DFT results

crystal; space group; method; result
Li3Ni4F18; P1; r²SCAN+U; "volume of the conventional unit cell 257.5 Å³; number of formula units Z 1"
TiVSn2S8; P-3m1; rVV10; "unit cell volume (12 atoms) 255.6 Å³; volume per atom 21.30 Å³"
CsFeF6; R-3; MS1; volume of the conventional unit cell (hexagonal axes, Z = 3) 430.6 Å³
W3Te4S2; P1; optB88-vdW; unit-cell volume (9 atoms) 220.6 Å³
La3BiAsO; P21/m; r²SCAN+rVV10; "conventional cell volume 364.9 Å³; number of formula units Z 2"
Ru3Al2Si4; Cmcm; DFT (r2SCAN); "cell volume (Z = 4) 504.0 Å³; volume per atom 14.00 Å³"
YNbN2I2; C2/m; r²SCAN+rVV10; "volume of the conventional unit cell 597.6 Å³; number of atoms in the cell 24; volume per atom 24.90 Å³"
SrTaSO7; P-1; DFT (r2SCAN); "volume of the unit cell (80 atoms) 1047 Å³; volume per atom 13.09 Å³"